## HfZrO4 in I41md, at 600 K
r²SCAN results
intragrain lattice thermal conductivity along a for a grain size of 100 nm: 4.7 W m-1 K-1
κ_L along b in a single 100 nm grain: 4.7 W m-1 K-1
grain-interior phonon thermal conductivity parallel to c at 100 nm grain size: 6.5 W m-1 K-1